r²SCAN+U predicts that a random alloy of Zn$_{x}$Mg$_{1-x}$V$_{2}$O$_{4}$ (x = 0.875) (I4$_{1}$/a) has a ΔH$_{f}$ of -2.4 eV per atom.